DFT results

We ran r²SCAN, quasi-harmonic to first order, at constant pressure on rhombohedral Y2S3 (#167) and found that its Cp(300 K) from r2SCAN is 116.0 J/(mol K). We ran a learned potential, quasi-harmonic to first order, at constant pressure, on a structure that the potential relaxed and DFT didn't on LaB2C2 (P4/mbm) and found that its constant-pressure heat capacity at 300 K from a machine-learning potential is 71.5 J/(mol K). When MgZnO2 (P4/mmm) is calculated with PET-OMAD-S (machine-learned potential), the mean linear thermal expansivity at 300 K is 14.10 ppm/°C, the macroscopic Grüneisen parameter at 300 K is 2.089, the Cp(300 K) is 82.92 J/(mol K) and the 298.15 K entropy is 74.92 J/(mol K). When rhombohedral CuAs2Cl (#160) is calculated with a learned potential, harmonic, at constant volume, on a structure that the potential relaxed and DFT didn't, the lattice specific heat Cv at 298 K (harmonic phonons, ML potential) is 93.6 J/(mol K).